Calculated properties

- AlSiOxNy glass (Al:Si = 63:37, O:N = 50:50): r²SCAN+rVV10 (remark: a learned potential made the glass; this method failed its lab check; its conductivities tend to be low) Allen-Feldman thermal conductivity at 100 K 0.526 W/mK, Allen-Feldman thermal conductivity at 150 K 0.845 W/mK, Allen-Feldman thermal conductivity at 200 K 1.09 W/mK, Allen-Feldman thermal conductivity at 250 K 1.27 W/mK, Allen-Feldman thermal conductivity at 400 K 1.58 W/mK, Allen-Feldman thermal conductivity at 500 K 1.69 W/mK
- As–Se glass (10 at.% As and 90 at.% Se): r²SCAN+rVV10 (remark: a learned potential made the glass; this method failed its lab check; its conductivities tend to be low) Allen-Feldman thermal conductivity at 600 K 0.138 W/mK